First-principles data

La2Pt3In4 [Pnma] by r2SCAN -> energy above the convex hull 0.0 meV per atom, atomization energy per atom 4.79 eV per atom, electronic density of states at the Fermi level N(EF) 0.44 per eV per atom, Sommerfeld parameter γ from the bare DOS at EF 9.36 mJ/(mol K²), volumetric mass density 10.62 g cm⁻³, ΔHf (incl. SOC) -0.937 eV per atom
HoAuAl [Pnma, No. 62] by r2SCAN (remark: 4f levels left out) -> energy above the convex hull 0.0 meV per atom, electronic density of states at the Fermi level N(EF) 0.49 per eV per atom, Sommerfeld parameter γ from the bare DOS at EF 3.45 mJ/(mol K²), volumetric mass density 10.57 g cm⁻³, ΔHf (incl. SOC) -0.895 eV per atom